## CSi7 [P-4m2, tetragonal]
GFN1-xTB (tight binding) results
volume of the unit cell (Z = 1): 150.6 Å³
volume per atom: 18.82 Å³